Calculated properties

Ag3As11 (Cm), -1% biaxial strain in the (001) plane; r²SCAN (remark: doubtful: a label or description may not fit the structure that was computed); mean in-plane stress σ∥ (positive = tensile) -0.711 GPa